First-principles data

Calculations on the strontium platinum indium germanide Sr2Pt4InGe3 (space group P-4m2) with r2SCAN meta-GGA yield a plasma energy of 4.48 eV, a vF,rms of 5.63 ×10⁵ m/s, a ρλ of 14.3 ×10⁻¹⁶ Ω m², a minimum plasma frequency of 3.24 eV, a plasma frequency along the direction where it is highest of 4.99 eV and a resistivity × MFP along the best axis of 11.3 ×10⁻¹⁶ Ω m².
With r2SCAN meta-GGA, we obtain for the scandium zirconium phosphide Sc3ZrP4 (space group Cmmm) a plasma energy of 4.26 eV, a vF,rms of 7.82 ×10⁵ m/s, a ρλ of 21.4 ×10⁻¹⁶ Ω m², a minimum plasma frequency of 4.23 eV, a plasma frequency along the direction where it is highest of 4.30 eV and a resistivity × MFP along the best axis of 21.0 ×10⁻¹⁶ Ω m².
With r2SCAN meta-GGA, we obtain for the zirconium manganese germanide ZrMn4Ge6 (space group Fmm2) a plasma energy of 1.44 eV, a vF,rms of 1.50 ×10⁵ m/s, a ρλ of 40.0 ×10⁻¹⁶ Ω m², a minimum plasma frequency of 1.27 eV, a plasma frequency along the direction where it is highest of 1.68 eV and a resistivity × MFP along the best axis of 33.6 ×10⁻¹⁶ Ω m².
With r2SCAN meta-GGA, we obtain for La3Ni3Bi4 intermetallic (space group I-43d) a plasma energy of 1.37 eV, a vF,rms of 1.43 ×10⁵ m/s and a ρλ of 44.2 ×10⁻¹⁶ Ω m².
Calculations on the strontium manganese phosphide SrMn4P2 (space group Cmmm) with r2SCAN meta-GGA yield a plasma energy of 2.57 eV, a vF,rms of 3.41 ×10⁵ m/s, a ρλ of 26.5 ×10⁻¹⁶ Ω m², a minimum plasma frequency of 0.98 eV, a plasma frequency along the direction where it is highest of 3.18 eV and a resistivity × MFP along the best axis of 17.1 ×10⁻¹⁶ Ω m².
Calculations on La2Pd intermetallic (space group Pnma) with r2SCAN meta-GGA yield a plasma energy of 2.77 eV, a vF,rms of 2.88 ×10⁵ m/s, a ρλ of 19.4 ×10⁻¹⁶ Ω m², a minimum plasma frequency of 2.17 eV, a plasma frequency along the direction where it is highest of 3.28 eV and a resistivity × MFP along the best axis of 14.5 ×10⁻¹⁶ Ω m².
Calculations on the yttrium gallium silicide Y5Ga2Si2 (space group Cmce) with r2SCAN meta-GGA yield a plasma energy of 2.14 eV, a vF,rms of 2.32 ×10⁵ m/s, a ρλ of 27.2 ×10⁻¹⁶ Ω m², a minimum plasma frequency of 1.95 eV, a plasma frequency along the direction where it is highest of 2.25 eV and a resistivity × MFP along the best axis of 24.4 ×10⁻¹⁶ Ω m².
Calculations on the platinum gold boride Pt3AuB (space group C2/m) with r2SCAN meta-GGA yield a plasma energy of 5.69 eV, a vF,rms of 7.66 ×10⁵ m/s, a ρλ of 12.4 ×10⁻¹⁶ Ω m², a minimum plasma frequency of 5.08 eV, a plasma frequency along the direction where it is highest of 6.22 eV and a resistivity × MFP along the best axis of 10.5 ×10⁻¹⁶ Ω m².
Calculations on SrAgMnCl6 (space group P-31c) with r²SCAN+U+rVV10 yield a plasma energy of 1.27 eV, a vF,rms of 2.62 ×10⁵ m/s, a ρλ of 85.6 ×10⁻¹⁶ Ω m², a minimum plasma frequency of 1.07 eV, a plasma frequency along the direction where it is highest of 1.60 eV and a resistivity × MFP along the best axis of 58.4 ×10⁻¹⁶ Ω m².
Calculations on La3In2 intermetallic (space group P4/mbm) with r2SCAN meta-GGA yield a plasma energy of 2.49 eV, a vF,rms of 2.84 ×10⁵ m/s, a ρλ of 25.2 ×10⁻¹⁶ Ω m², a minimum plasma frequency of 2.34 eV, a plasma frequency along the direction where it is highest of 2.57 eV and a resistivity × MFP along the best axis of 23.4 ×10⁻¹⁶ Ω m².
Calculations on CaPt2In3 intermetallic (space group Pn-3m) with r2SCAN meta-GGA yield a plasma energy of 4.17 eV, a vF,rms of 5.10 ×10⁵ m/s and a ρλ of 16.7 ×10⁻¹⁶ Ω m².
Calculations on Re6IrPd intermetallic (space group P-6m2) with r2SCAN meta-GGA yield a plasma energy of 4.63 eV, a vF,rms of 4.87 ×10⁵ m/s, a ρλ of 12.3 ×10⁻¹⁶ Ω m², a minimum plasma frequency of 4.57 eV, a plasma frequency along the direction where it is highest of 4.75 eV and a resistivity × MFP along the best axis of 12.1 ×10⁻¹⁶ Ω m².
With r2SCAN meta-GGA, we obtain for TiP-type HfAs a plasma energy of 3.06 eV, a vF,rms of 4.85 ×10⁵ m/s, a ρλ of 27.6 ×10⁻¹⁶ Ω m², a minimum plasma frequency of 2.35 eV, a plasma frequency along the direction where it is highest of 3.37 eV and a resistivity × MFP along the best axis of 23.8 ×10⁻¹⁶ Ω m².
Calculations on Mg3ZnGa4 intermetallic (space group C2/m) with r2SCAN meta-GGA yield a plasma energy of 7.18 eV, a vF,rms of 10.5 ×10⁵ m/s, a ρλ of 10.5 ×10⁻¹⁶ Ω m², a minimum plasma frequency of 5.95 eV, a plasma frequency along the direction where it is highest of 8.48 eV and a resistivity × MFP along the best axis of 8.00 ×10⁻¹⁶ Ω m².
With r²SCAN+U, we obtain for the calcium lanthanum manganese oxide CaLa2Mn3O9 (space group P-3c1) a plasma energy of 2.92 eV, a vF,rms of 6.39 ×10⁵ m/s, a ρλ of 38.0 ×10⁻¹⁶ Ω m², a minimum plasma frequency of 2.89 eV, a plasma frequency along the direction where it is highest of 2.97 eV and a resistivity × MFP along the best axis of 36.4 ×10⁻¹⁶ Ω m².
With r2SCAN meta-GGA, we obtain for CaIrGa3Al intermetallic (space group Pmma) a plasma energy of 3.80 eV, a vF,rms of 7.05 ×10⁵ m/s, a ρλ of 25.6 ×10⁻¹⁶ Ω m², a minimum plasma frequency of 3.07 eV, a plasma frequency along the direction where it is highest of 4.67 eV and a resistivity × MFP along the best axis of 17.7 ×10⁻¹⁶ Ω m².